First-principles data

r²SCAN predicts that Sn4Au3MgSr2 in P-4m2 has a dip position in the reflection spectrum of 510 nm and a reflectance at the dip of 47 %.
r²SCAN gives La2RhIrAl4 in Amm2 a rigidity modulus of 36.0 GPa, a Young's modulus of elasticity of 94.4 GPa, a Poisson's ratio ν of 0.31, a ρ of 6.79 g/cm³, a bulk modulus B of 77.5 GPa and a universal anisotropy of 1.5.
r2SCAN+rVV10 predicts that Bi2Sc4SbSe in P2/m has a stiffness matrix element C11 of 127 GPa, a stiffness matrix element C12 of 38.3 GPa, a stiffness matrix element C13 of 51.6 GPa, a stiffness matrix element C22 of 124 GPa, a stiffness matrix element C23 of 51.8 GPa and a stiffness matrix element C33 of 114 GPa.
r2SCAN+rVV10 predicts that Au6Cs4S5 in P31m (at a temperature of 300 K) has a frequency ω at which the normalized cumulative κ_L reaches 50% of 18 cm^-1 and a frequency ω at which the normalized cumulative κ_L reaches 90% of 40 cm^-1.
r2SCAN+rVV10 gives CuC5NH3I4 in P-1 a formation energy per atom of 0.08 eV/atom.
r2SCAN+rVV10 predicts that GeAs4Te7 in P-3m1 has an As–Te nearest-neighbor distance of 2.83 Å and a Ge–Te nearest-neighbor distance of 2.93 Å.
r2SCAN with HSE06 band edges predicts that interstitial Ca in Ca(SCN)2 in C2/c (remark: further charges may be stable) has a transition level ε(2+/0) measured from the VBM of 2.46 eV and a transition level ε(2+/0) measured down from the CBM of 2.14 eV.
r²SCAN predicts that PdRh2Ru in R-3m has a formation energy per atom of 0.02 eV/atom.
r2SCAN+U+rVV10 predicts that FeN4H10S2O8 in P-1 has a stiffness matrix element C44 of 10.7 GPa, a stiffness matrix element C55 of 18.6 GPa, a stiffness matrix element C66 of 32.7 GPa, a stiffness matrix element C14 of -1.1 GPa, a stiffness matrix element C15 of 2.4 GPa and a stiffness matrix element C16 of -8.6 GPa.
r2SCAN + SOC gives free carriers (electrons) in ZnYAsO in P4/nmm a (S²σ/τ)_max at T = 300 K of 25 ×10¹⁰ W/(m K² s), a (S²σ/τ)_max at T = 600 K of 76 ×10¹⁰ W/(m K² s) and a (S²σ/τ)_max at T = 900 K of 130 ×10¹⁰ W/(m K² s).
r2SCAN+U gives EuCoO3 in Pnma a net magnetization of 1.20 μ_B/atom.
r²SCAN predicts that MoZn3 in I4/mmm has a net magnetization of 0.00 μ_B/atom.